First-principles data

| formula | space group | functional | result |
|---|---|---|---|
| CaCl9Cs3Sr2 | P-3m1 | r²SCAN+rVV10 | mean Bader basin volume (Cs) 42.1 Å³; mean Bader basin volume (Sr) 17.7 Å³; mean Bader basin volume (Ca) 12.6 Å³; mean Bader basin volume (Cl) 36.8 Å³ |
| Fe3NbNi12 | P4/mmm | DFT-r2SCAN | mean Bader basin volume (Nb) 11.9 Å³; mean Bader basin volume (Fe) 10.2 Å³; mean Bader basin volume (Ni) 11.3 Å³ |
| CaFeIn4 | Pmma | DFT-r2SCAN | mean Bader basin volume (Ca) 15.6 Å³; mean Bader basin volume (Fe) 17.0 Å³; mean Bader basin volume (In) 26.6 Å³ |
| BaHg | Pm-3m | DFT-r2SCAN | mean Bader basin volume (Ba) 30.6 Å³; mean Bader basin volume (Hg) 41.7 Å³ |
| MoRu | C2/m | DFT-r2SCAN | mean Bader basin volume (Mo) 13.8 Å³; mean Bader basin volume (Ru) 15.3 Å³ |
| AlCa2Y | P4mm | DFT-r2SCAN | mean Bader basin volume (Ca) 21.0 Å³; mean Bader basin volume (Y) 40.1 Å³; mean Bader basin volume (Al) 46.8 Å³ |
| Nb2PtS2Se4 | C2/m | r²SCAN+rVV10 | mean Bader basin volume (Pt) 20.4 Å³; mean Bader basin volume (Nb) 12.4 Å³; mean Bader basin volume (Se) 25.0 Å³; mean Bader basin volume (S) 24.0 Å³ |
| F12K4Mg3Mn | Im-3m | r²SCAN+U | mean Bader basin volume (K) 17.4 Å³; mean Bader basin volume (Mg) 4.5 Å³; mean Bader basin volume (Mn) 9.3 Å³; mean Bader basin volume (F) 14.2 Å³ |
| Ag2In2SiSe6 | Cc | r²SCAN+rVV10 | mean Bader basin volume (Ag) 22.4 Å³; mean Bader basin volume (In) 20.0 Å³; mean Bader basin volume (Si) 7.7 Å³; mean Bader basin volume (Se) 31.6 Å³ |
| As2BiLa6Sb3 | C2/m | r²SCAN+rVV10 | mean Bader basin volume (La) 24.1 Å³; mean Bader basin volume (Bi) 44.5 Å³; mean Bader basin volume (Sb) 44.3 Å³; mean Bader basin volume (As) 38.2 Å³ |
| C28H24N2O4S2 | P-1 | r²SCAN+rVV10 | mean Bader basin volume (C) 10.9 Å³; mean Bader basin volume (H) 6.4 Å³; mean Bader basin volume (O) 18.1 Å³; mean Bader basin volume (N) 13.8 Å³; mean Bader basin volume (S) 5.7 Å³ |
| C19H12BrN3O2 | P-1 | r²SCAN+rVV10 | mean Bader basin volume (C) 10.2 Å³; mean Bader basin volume (H) 6.3 Å³; mean Bader basin volume (O) 16.4 Å³; mean Bader basin volume (N) 11.6 Å³; mean Bader basin volume (Br) 38.9 Å³ |